First-principles data

Formula, Symmetry, Theory, Result
monoclinic HfV3O8, C2/m, DFT (PBEsol), volume of the conventional unit cell (24 atoms) 247.9 Å³; volume per atom 10.33 Å³
AgIrO3, P-1, DFT (r2SCAN), unit-cell volume 132.0 Å³; number of atoms in the cell 10; volume per atom 13.20 Å³